First-principles data

[HSEsol] CuHg2GaTe3S (space group Cm, monoclinic): cell volume V (Z = 2) = 444.2 Å³
[DFT (PBE)] K2PtS2 (space group Immm): cell volume V (Z = 2) = 249.7 Å³